Calculated properties

* hexagonal FeMn3O8 (P6_3mc, No. 186): r2SCAN+U c_V(298 K) 0.601 J/g·K
* trigonal In2AuPd2 (P3m1, No. 156): SG4 electronic density of states near the Fermi level (within about 0.2 eV) 0.393 states/eV per atom
* tetragonal FeCoSr2O6 (I4/mmm, No. 139): r2SCAN+U nearest-neighbour bond length d(Co–O) 1.79 angstrom, nearest-neighbour bond length d(Fe–O) 1.87 angstrom, nearest-neighbour bond length d(Sr–O) 2.71 angstrom
* orthorhombic Sc2MgSe3 (Immm, No. 71): r2SCAN resistivity × MFP, worst axis 39.7 ×10⁻¹⁶ Ω m²